DFT results

* Cr3Al2Ca3O12 [Ia-3d, #230]: r2SCAN+U (remark: the crystal is unstable) energy given off in reacting with ice 1.60 eV per molecule